DFT results

Calculations on a neutral missing Bi atom in trigonal Bi3Te2Se in P-3m1 (bismuth chemical potential at its upper limit) with r2SCAN+rVV10 yield a formation energy of 1.31 eV.

Calculations on tetragonal NaReO3 in P4/mbm with HSE06 hybrid DFT yield a formation energy of -1.63 eV/atom.

Calculations on Ba4AuPTeS in Pm with HSE06 hybrid DFT yield a formation energy of -1.50 eV/atom.

Calculations on RbLiY2O4 in Cmcm with r2SCAN meta-GGA yield a field gradient Vzz (Rb) of 4.36 ×10²¹ V/m², a field gradient's asymmetry (Rb) of 0.79, a quadrupole coupling size (Rb) of 14.1 MHz, a highest NQR line (Rb) of 7.74 MHz, a field gradient Vzz (Li) of 0.142 ×10²¹ V/m² and a field gradient's asymmetry (Li) of 0.43.

Calculations on monoclinic SrAg3Au9 in C2/m with r2SCAN meta-GGA yield a unscreened plasma energy of free electrons of 5.19 eV, a least unscreened plasma energy over polarisations of 4.89 eV, a plasmonic quality −ε1/ε2 at 633 nm of 1.4, a sunlight absorbed by an opaque piece of 28 %, a daylight through a 10 nm film of 43 % and a width of hyperbolic range of 0.00 eV.

With SOGGA11, we obtain for tetragonal BaTi2P2 in I4/mmm a volume of 23.2 Å³/atom.

Calculations on tetragonal Ni3P (110) on top of rhombohedral GeSb2Te4 (0001) with r2SCAN+rVV10 yield a shortest distance across of 2.52 Å and an interface dipole of 0.419 eV.

Calculations on Zr3AlN in Cmcm (at 600 K) with r2SCAN meta-GGA (remark: metallic, and in good metals electrons carry most of the heat; by r2SCAN, their part is 23 W/(m K) at 300 K; the lattice part leaves out scattering by electrons, so may be too high) yield a lattice thermal conductivity of 7.7 W/(m K), an isotopically pure lattice thermal conductivity of 8.0 W/(m K), a lattice thermal conductivity in 100 nm grains of 5.3 W/(m K), a lattice thermal diffusivity of 3.4 mm²/s, an isochoric heat capacity of 2.28 MJ/(m³ K) and a heat capacity weighted anharmonic linewidth percent of frequency of 1.1.

Calculations on orthorhombic La4Ga6O15 in Ima2 with r2SCAN meta-GGA yield an energy above hull of 12 meV/atom, a cohesive energy of 5.79 eV/atom and a density of 5.94 g/cm³.

Calculations on hole transport in monoclinic Sn2S3 in P21/m with r2SCAN+SOC (remark: The undoped crystal's own electrons and holes change the coefficient by 10 μV/K or more up to 10¹⁸ per cm³ at 600 K and up to 10¹⁹ at 900 K, and the second set's often at heavier doping and lower temperature too. Those values, of which some even have their sign reversed, hang on the gap, and on giving electrons and holes the same relaxation time. r2SCAN usually makes a gap too narrow. HSE06 gives these bands a gap of 0.95 eV) yield a highest power factor over relaxation time (600 K) of 15 ×10¹⁰ W/(m K² s) and a highest power factor over relaxation time (900 K) of 26 ×10¹⁰ W/(m K² s).

Calculations on monoclinic Li3Mg2US6 in C2/m with r2SCAN shifted to the HSE06 gap yield a refractive index at 589 nm (perpendicular to the ab plane) of 2.39, a refractive index at 589 nm (along b) of 2.47 and a refractive index at 589 nm (along a) of 2.47.

With r2SCAN with HSE06 band edges, we obtain for N on O's site in Y3ScO6 in R-3 (site 18f at 0.03 0.21 0.4) a unpaired electrons (charge +3) of 0.00, a unpaired electrons (charge +2) of 1, a unpaired electrons (charge +1) of 0.00, a unpaired electrons (charge 0) of 1 and a unpaired electrons (charge -1) of 0.00.

With DD-RSH-CAM, we obtain for a missing O atom in monoclinic Nd(IO3)3 in P21/c (Wyckoff position 4e at (0.33, 0.59, 0.88)) (remark: 4f levels left out) a transition level above valence band (+2/+1) of 2.46 eV, a transition level below conduction band (+2/+1) of 3.85 eV, a transition level above valence band (+1/0) of 2.51 eV and a transition level below conduction band (+1/0) of 3.80 eV.

With r2SCAN meta-GGA, we obtain for monoclinic Sc2S3 in C2/m a bulk over shear modulus of 1.42, a longitudinal sound speed of 6.40 km/s, a transverse sound speed of 3.86 km/s, a mean sound speed of 4.27 km/s, a Debye temperature of 458 K and a minimum lattice thermal conductivity of 1.0 W/(m K).

With r2SCAN+rVV10, we obtain for non-crystalline 57.6ZrO2-37.7SiO2-4.7Ta2O5 (mol%) (remark: a learned potential made the glass) an electronic dielectric constant of 3.59 and a static dielectric constant of 13.4.

With r2SCAN+rVV10, we obtain for orthorhombic Pd7Se4 (110) on top of rhombohedral MoS2 (0001) (remark: this method failed a lab check: work of separation) a work of separation of 0.77 J/m².

With r2SCAN+rVV10, we obtain for monoclinic Ag3BiCl7 in Cm an energy above hull of 55 meV/atom, a cohesive energy of 2.74 eV/atom, a density of 4.56 g/cm³ and a formation energy with spin-orbit coupling of -0.772 eV/atom.

Calculations on triclinic TlC6OF5 in P-1 with r2SCAN+rVV10 yield a nearest neighbours (C–O) of 1.31 Å, a nearest neighbours (C–F) of 1.34 Å and a nearest neighbours (Tl–O) of 2.61 Å.

Calculations on monoclinic C15H14BrN2O3V in Pc with r2SCAN+rVV10 yield an electron mass (along c) of 14 m_e and an electron mass (along b) of 46 m_e.

With HSE12, we obtain for rhombohedral InNbO3 in R3m a volume of 13.6 Å³/atom.

Calculations on Mn4IrPdNi2 in Cmmm (at 10 GPa) with r2SCAN meta-GGA yield a net magnetic moment of 1.81 μB/atom.

With HSE06 hybrid DFT, we obtain for hexagonal ScTa3Zr2 in P-62m a formation energy of 0.24 eV/atom.

With HSE12s+SOC, we obtain for Zr3SSe3Te2 in P3m1 a calculated band gap of 0.00 eV.

Calculations on orthorhombic CuAu8Sn2 in Immm with r2SCAN meta-GGA yield a formation energy of -0.02 eV/atom.